Simulation summary

crystal & space group & theory & result \\
\hline
RbTlS & R3m & MS0 & unit cell volume (hexagonal axes, 9 atoms) 314.3 Å³ \\
TaIrPdNi intermetallic & I-4m2 & optB86b-vdW & conventional cell volume 114.2 Å³; number of formula units Z 2 \\
MgTiN₂ (magnesium titanium nitride) & I4₁/amd & LDA & unit-cell volume (Z = 4) 149.4 Å³; volume per atom 9.335 Å³ \\
RbSrAsCl₆ & P312 & r2SCAN+rVV10 & conventional cell volume 292.7 Å³; number of formula units Z 1 \\
Y₂NiCu intermetallic & Amm2 & MACE-MPA-0 (machine-learned potential) & cell volume V (8 atoms) 168.3 Å³; volume per atom 21.04 Å³ \\
NaZnSiO₃(OH) & P2₁2₁2₁ & r2SCAN+rVV10 & volume of the unit cell 379.2 Å³; number of formula units Z 4 \\
Hg₂Cd₆S₇Se & P3m1 & r²SCAN & unit cell volume (16 atoms) 417.0 Å³; volume per atom 26.06 Å³ \\
Ba₂CaAl₃Si₃ (barium calcium aluminum silicide) & P-62m & r²SCAN & volume of the unit cell 236.5 Å³; number of formula units Z 1 \\
GaSb (gallium antimonide) & - & optB88-vdW & conventional cell volume 243.5 Å³; number of atoms in the cell 8; volume per atom 30.44 Å³ \\
La5PtZn2 & Pbam & r²SCAN & unit cell volume 463.8 Å³; number of formula units Z 2 \\
AgF₂ (silver fluoride) & Immm & r2SCAN+D3(BJ) & unit cell volume (6 atoms) 82.43 Å³ \\
LaGa₂AlSb₄ (lanthanum gallium aluminum antimonide) & C2/m & GGA-PBEsol & unit cell volume (Z = 2) 405.0 Å³ \\
SrSnS₃ (strontium tin sulfide) & Pm-3m & HSE & volume of the conventional unit cell 123.6 Å³; number of atoms in the cell 5; volume per atom 24.73 Å³ \\
Ba₂RuHgN (barium ruthenium mercury nitride) & P4/mmm & GAM & unit cell volume 139.2 Å³; number of formula units Z 1 \\
GaGeSbSe₄ & I-4m2 & CHGNet 0.3.0 (machine-learned potential) & cell volume V (Z = 2) 353.2 Å³ \\
Sc2YAlO6 & R3 & SevenNet-l3i5 (machine-learned potential) & cell volume V (hexagonal axes) 347.7 Å³; number of atoms in the cell 30 \\
LaCu3O4 & Pm-3n & r2SCAN+D3(BJ) & conventional cell volume 187.1 Å³; number of atoms in the cell 16; volume per atom 11.69 Å³ \\
Sr₃Bi₂S₄Te₂ & R-3m & HSE06+D3(BJ) & unit-cell volume (hexagonal axes) 918.9 Å³; number of formula units Z 3 \\
Bi₂Te₂Se & R-3m & GFN1-xTB (tight binding) & unit cell volume (hexagonal axes) 426.7 Å³; number of atoms in the cell 15 \\
GaP (gallium phosphide) & - & r2SCAN+rVV10 & unit cell volume (Z = 4) 160.7 Å³ \\
spinel MgGa₂O₄ & Fd-3m & GGA-PBEsol & volume of the unit cell 584.9 Å³; number of formula units Z 8 \\
ScAlN2 & P4/mmm & PBE+D2 & unit cell volume 40.42 Å³; number of formula units Z 1 \\
KAuSeS & Pmc2₁ & GGA-PBEsol & cell volume (8 atoms) 205.0 Å³ \\
Zr₂VW₃Si₃ (zirconium vanadium tungsten silicide) & Amm2 & r²SCAN & cell volume (Z = 2) 285.7 Å³ \\